Compound, Space group, Method, Density of states at the Fermi energy [per eV per atom]
Ho2Au2Sn, No. 136, r²SCAN, 0.30
CeNiSn2, No. 63, r²SCAN, 0.55
Tb2Ni2Zn, No. 71, r²SCAN, 0.57
cubic LuCu5, -, r²SCAN, 0.54
CaMgZnGa, F-43m, r²SCAN, 0.25
Ca3Mg7Ag2, R-3m, r²SCAN, 0.55
Pd2Au8In, No. 12, r²SCAN, 0.33
BaRh2P2, I4/mmm, r²SCAN, 0.65
K3RaI4, P63/mmc, r2SCAN+rVV10, 0.030
AgCuSe, No. 12, r²SCAN, 0.048
CaYAu4, Amm2, r²SCAN, 0.50
Nb3C2S, No. 194, r²SCAN, 0.36
Ca2Pd3GeSi4, No. 115, r²SCAN, 0.30
Mg14MnAl, No. 187, r²SCAN, 0.36
BiNi4O8, No. 148, r2SCAN+U, 0.057
Y2MgZn, No. 123, r²SCAN, 1.00